Calculations on La10OSe14 [I41/acd] with HSE06 yield a volume of the conventional unit cell (200 atoms) of 5360 Å³.

With r2SCAN, we obtain for MgGa2O4 [R3m] a volume of the conventional unit cell (hexagonal axes, Z = 6) of 430.0 Å³.

With PBE0, we obtain for Sm₂Ti₂O₅S₂ [#139] a volume of the conventional unit cell (22 atoms) of 333.7 Å³.

Calculations on Na₂Pb(OH)₆ [#148] with r²SCAN+rVV10 yield a volume of the conventional unit cell (hexagonal axes, Z = 3) of 430.7 Å³ and a volume per atom of 9.570 Å³.

With r²SCAN+rVV10, we obtain for Pb₄GeS₂Se₃ [#166] a volume of the conventional unit cell (hexagonal axes, 30 atoms) of 791.7 Å³ and a volume per atom of 26.39 Å³.

Calculations on Nb2Ta4Mo3 [P-3m1] with r2SCAN yield a volume of the conventional unit cell (Z = 1) of 153.5 Å³.

With PBEsol, we obtain for Hf₄RhZn [#123] a volume of the conventional unit cell (6 atoms) of 111.7 Å³.

Calculations on Fe₇Co₅MnNi [#99] with PET-OMat-S (machine-learned potential) yield a volume of the conventional unit cell of 159.9 Å³, a number of formula units Z of 1 and a volume per atom of 11.42 Å³.